MgIn6Bi [C2/m, #12] was studied in DFT-r2SCAN, where its electric field gradient Vzz at Mg equals 0.69 ×10²¹ V/m², its electric field gradient asymmetry η at the magnesium nucleus equals 0.54, its absolute value of the nuclear quadrupole coupling constant of magnesium equals 3.34 MHz, its Mg NQR frequency ν_NQR (highest line) equals 0.953 MHz, its electric field gradient Vzz at Bi equals 7.09 ×10²¹ V/m² and its electric field gradient asymmetry η at the bismuth nucleus equals 0.65. Within DFT-r2SCAN, Bi2ZrF11 [Ibam, #72] is found to have an electric field gradient Vzz at Bi of -23.4 ×10²¹ V/m², an electric field gradient asymmetry η at the bismuth nucleus of 0.96, an absolute value of the nuclear quadrupole coupling constant of bismuth of 239 MHz, a Bi NQR frequency ν_NQR (highest line) of 36.7 MHz, an electric field gradient Vzz at Zr of 6.24 ×10²¹ V/m² and an electric field gradient asymmetry η at the zirconium nucleus of 0.86. Mg3TiO2(BO3)2 [Pmc21, #26] was studied in DFT-r2SCAN, where its electric field gradient Vzz at Ti equals 6.28 ×10²¹ V/m², its electric field gradient asymmetry η at the titanium nucleus equals 0.74, its absolute value of the nuclear quadrupole coupling constant of titanium equals 37.5 MHz and its Ti NQR frequency ν_NQR (highest line) equals 7.56 MHz. V6IrAs [Pm-3, #200] was studied in DFT-r2SCAN, where its electric field gradient Vzz at V equals 4.35 ×10²¹ V/m², its electric field gradient asymmetry η at the vanadium nucleus equals 0.46, its absolute value of the nuclear quadrupole coupling constant of vanadium equals 5.47 MHz, its V NQR frequency ν_NQR (highest line) equals 1.15 MHz, its electric field gradient Vzz at Ir equals 0.00 ×10²¹ V/m² and its electric field gradient Vzz at As equals 0.00 ×10²¹ V/m². Pb2(PO4)I [P21/c, #14] was studied in DFT-r2SCAN, where its electric field gradient Vzz at P equals -0.97 ×10²¹ V/m², its electric field gradient asymmetry η at the phosphorus nucleus equals 0.51, its electric field gradient Vzz at I equals 15.6 ×10²¹ V/m², its electric field gradient asymmetry η at the iodine nucleus equals 0.15, its absolute value of the nuclear quadrupole coupling constant of iodine equals 260 MHz and its I NQR frequency ν_NQR (highest line) equals 77.6 MHz. YIn4 [Imma] was studied in DFT-r2SCAN, where its electric field gradient Vzz at Y equals 1.83 ×10²¹ V/m² and its electric field gradient asymmetry η at the yttrium nucleus equals 0.60. KAu3SeS [P3m1, #156] was studied in r²SCAN+rVV10, where its electric field gradient Vzz at S equals 2.31 ×10²¹ V/m², its electric field gradient asymmetry η at the sulfur nucleus equals 0.00, its absolute value of the nuclear quadrupole coupling constant of sulfur equals 3.87 MHz and its S NQR frequency ν_NQR (highest line) equals 1.94 MHz. Within r²SCAN+rVV10, BiHgBr5 [C2/c, #15] is found to have an electric field gradient Vzz at Bi of -20.5 ×10²¹ V/m², an electric field gradient asymmetry η at the bismuth nucleus of 0.31, an absolute value of the nuclear quadrupole coupling constant of bismuth of 209 MHz and a Bi NQR frequency ν_NQR (highest line) of 34.6 MHz. Ti4Ta2Ge3C3 [C2/c, #15] was studied in DFT-r2SCAN, where its electric field gradient Vzz at Ta equals 5.61 ×10²¹ V/m², its electric field gradient asymmetry η at the tantalum nucleus equals 0.31, its absolute value of the nuclear quadrupole coupling constant of tantalum equals 430 MHz and its Ta NQR frequency ν_NQR (highest line) equals 91.2 MHz. Within r²SCAN+rVV10, Cs2LiLaAt6 [Fm-3m, #225] is found to have an electric field gradient Vzz at Cs of 0.00 ×10²¹ V/m², an electric field gradient Vzz at Li of 0.00 ×10²¹ V/m², an electric field gradient Vzz at La of 0.00 ×10²¹ V/m², an electric field gradient Vzz at At of 22.6 ×10²¹ V/m² and an electric field gradient asymmetry η at the astatine nucleus of 0.00. Within r²SCAN+U, AgNi2GaF8 [Cmmm] is found to have an electric field gradient Vzz at Ag of 7.52 ×10²¹ V/m², an electric field gradient asymmetry η at the silver nucleus of 0.81, an electric field gradient Vzz at Ni of -1.41 ×10²¹ V/m², an electric field gradient asymmetry η at the nickel nucleus of 0.99, an absolute value of the nuclear quadrupole coupling constant of nickel of 5.53 MHz and a Ni NQR frequency ν_NQR (highest line) of 3.18 MHz. Within r²SCAN+rVV10, CsCuUS3 [Cmcm, #63] is found to have an electric field gradient Vzz at Cs of 7.18 ×10²¹ V/m², an electric field gradient asymmetry η at the cesium nucleus of 0.73, an absolute value of the nuclear quadrupole coupling constant of cesium of 0.596 MHz, a Cs NQR frequency ν_NQR (highest line) of 0.120 MHz, an electric field gradient Vzz at Cu of 0.78 ×10²¹ V/m² and an electric field gradient asymmetry η at the copper nucleus of 0.19. Sb3PoBr7 [Cm] was studied in r²SCAN+rVV10, where its electric field gradient Vzz at Po equals 26.4 ×10²¹ V/m² and its electric field gradient asymmetry η at the polonium nucleus equals 0.38. Within r²SCAN+rVV10, Ag2Mg3I8 [C2/m, #12] is found to have an electric field gradient Vzz at Ag of 13.3 ×10²¹ V/m² and an electric field gradient asymmetry η at the silver nucleus of 0.07. Within DFT-r2SCAN, TaZn2Al [P4/mmm, #123] is found to have an electric field gradient Vzz at Ta of -1.65 ×10²¹ V/m², an electric field gradient asymmetry η at the tantalum nucleus of 0.00, an absolute value of the nuclear quadrupole coupling constant of tantalum of 126 MHz, a Ta NQR frequency ν_NQR (highest line) of 27.1 MHz, an electric field gradient Vzz at Zn of 6.33 ×10²¹ V/m² and an electric field gradient asymmetry η at the zinc nucleus of 0.09. Within DFT-r2SCAN, La3GdZr4O14 [R-3m] is found to have an electric field gradient Vzz at La of -13.8 ×10²¹ V/m², an electric field gradient asymmetry η at the lanthanum nucleus of 0.11, an absolute value of the nuclear quadrupole coupling constant of lanthanum of 69.0 MHz, a La NQR frequency ν_NQR (highest line) of 14.8 MHz, an electric field gradient Vzz at Gd of -28.3 ×10²¹ V/m² and an electric field gradient asymmetry η at the gadolinium nucleus of 0.00.